{"formula": "Ga₄PAsSb₂", "sg": "#25", "xc": "r2SCAN+D3(BJ)", "unit cell volume [Å³]": 197.3, "number of formula units Z": 1}
{"formula": "K₂CdZrO₄", "sg": "#82", "xc": "MACE-MPA-0 (machine-learned potential)", "remark": "doubtful: it relaxed to a cell whose proportions differ from the given one's by over 8%", "unit cell volume (Z = 2) [Å³]": 319.2, "volume per atom [Å³]": 19.95}
{"formula": "Mn3Fe9O16", "sg": "Cm", "xc": "r2SCAN+U", "volume of the conventional unit cell [Å³]": 618.8, "number of atoms in the cell": 56, "volume per atom [Å³]": 11.05}
{"formula": "HfTiN", "sg": "Pmn21", "xc": "PET-OMAD-S (machine-learned potential)", "volume of the unit cell [Å³]": 80.97, "number of atoms in the cell": 6, "volume per atom [Å³]": 13.50}
{"formula": "RbAuCl₃", "sg": "#12", "xc": "r2SCAN+rVV10", "unit-cell volume (Z = 4) [Å³]": 562.4}
{"formula": "Ba₂SrMn₂O₈", "sg": "#166", "xc": "r2SCAN+rVV10", "unit cell volume (hexagonal axes, Z = 3) [Å³]": 578.2}
{"formula": "Mn₉Al", "sg": "#123", "xc": "r²SCAN", "cell volume [Å³]": 147.9, "number of formula units Z": 1, "volume per atom [Å³]": 14.79}
{"formula": "C₆H₁₄As₄O₄Te₂", "sg": "#2", "xc": "rVV10", "cell volume V (Z = 1) [Å³]": 440.2}
{"formula": "Mn₂FePdCoNi", "sg": "#107", "xc": "SevenNet-l3i5 (machine-learned potential)", "remark": "doubtful: it relaxed to a cell whose proportions differ from the given one's by over 8%", "unit cell volume [Å³]": 308.9, "number of atoms in the cell": 24}
{"formula": "Cs₂MgNiCl₆", "sg": "#164", "xc": "r2SCAN+U+rVV10", "cell volume [Å³]": 266.0, "number of atoms in the cell": 10, "volume per atom [Å³]": 26.60}
{"formula": "LaNb₇O₁₂", "sg": "#14", "xc": "r²SCAN", "conventional cell volume [Å³]": 997.6, "number of atoms in the cell": 80}
{"formula": "Al3PAs2", "sg": "P3m1", "xc": "PET-OMat-S (machine-learned potential)", "cell volume V [Å³]": 271.5, "number of atoms in the cell": 12, "volume per atom [Å³]": 22.62}